1. cubic GaAs(100) covered by tetragonal RbN3(112): r2SCAN+rVV10 work of separation W_sep 0.523 J/m^2, shortest film–substrate distance 2.16 angstrom, interface dipole potential step ΔV -2.00 eV
2. C49 HfSi2 (Cmcm): PBEsol+SOC energy below which phonons contribute half of the electrical resistivity at 77 K 16 meV
3. CH6N5NaO3 (C2/c): r2SCAN+rVV10 C 2p electron count per atom (filled states) 1.7, carbon 2p band centre (filled states only, valence band top at zero) -5.71 eV, O 2p electron count per atom (filled states) 4.9, oxygen 2p band centre (filled states only, valence band top at zero) -3.94 eV, N 2p electron count per atom (filled states) 3.1, nitrogen 2p band centre (filled states only, valence band top at zero) -4.86 eV
4. HfGaAl (P4/nmm): r²SCAN average volume per atom 17.3 Å3/atom